Simulation summary

Calculations on Ir<sub>2</sub>SbAsTe<sub>2</sub> (Pm) with DFT-PBEsol yield a volume of the conventional unit cell (Z = 1) of 129.6 Å³ and a volume per atom of 21.59 Å³.
Calculations on ordered Cs<sub>2</sub>MgPbAs<sub>1.5</sub>P<sub>0.5</sub> (Fmm2) with DFT-PBEsol yield a volume of the conventional unit cell (48 atoms) of 1596 Å³.
With DFT-r2SCAN, we obtain for Ti<sub>2</sub>VC (P6<sub>3</sub>/mmc) a volume of the conventional unit cell (8 atoms) of 106.2 Å³.
Calculations on Pd4Cu (I4/mmm) with DFT-r2SCAN yield a volume of the conventional unit cell of 142.6 Å³ and a number of atoms in the cell of 10.
Calculations on URu2Rh (P4/mmm) with DFT-r2SCAN yield a volume of the conventional unit cell of 62.60 Å³ and a number of formula units Z of 1.
With DFT-PBE, we obtain for Co3Ru (Pm-3m) a volume of the conventional unit cell of 45.71 Å³, a number of formula units Z of 1 and a volume per atom of 11.43 Å³.
With DFT-r2SCAN, we obtain for BaZrN2 (P4/nmm) a volume of the conventional unit cell of 146.2 Å³ and a number of atoms in the cell of 8.
Calculations on V<sub>4</sub>MoAl (P4/mmm) with PET-OMat-S (machine-learned potential) yield a volume of the conventional unit cell (6 atoms) of 84.83 Å³.
Calculations on Zn<sub>2</sub>Ge<sub>2</sub>AsP<sub>2</sub>Sb (P1) with DFT-r2SCAN yield a volume of the conventional unit cell of 179.8 Å³ and a number of formula units Z of 1.
With SevenNet-l3i5 (machine-learned potential), we obtain for CuAu-ordered Ga<sub>2</sub>AsP a volume of the conventional unit cell of 88.43 Å³ and a number of formula units Z of 1.
Calculations on LiNbO<sub>2</sub> (P3m1) with PBE+D3(BJ) yield a volume of the conventional unit cell of 155.7 Å³ and a number of formula units Z of 4.
Calculations on HfAuSi (Pnma) with DFT-r2SCAN yield a volume of the conventional unit cell (Z = 4) of 203.8 Å³ and a volume per atom of 16.98 Å³.
With HSE06+D3, we obtain for Bi<sub>14</sub>Te<sub>13</sub>S<sub>8</sub> (R3) a volume of the conventional unit cell (hexagonal axes, Z = 3) of 3086 Å³ and a volume per atom of 29.39 Å³.
With DFT-PBEsol, we obtain for BaTaO<sub>3</sub> (Pm-3m) a volume of the conventional unit cell of 67.97 Å³, a number of formula units Z of 1 and a volume per atom of 13.59 Å³.
Calculations on 2H-CuInO<sub>2</sub> with DFT (LDA) yield a volume of the conventional unit cell of 107.6 Å³ and a number of formula units Z of 2.
With r²SCAN+rVV10, we obtain for C<sub>10</sub>H<sub>14</sub>Br<sub>2</sub>ClN (P-1) a volume of the conventional unit cell (Z = 2) of 589.7 Å³.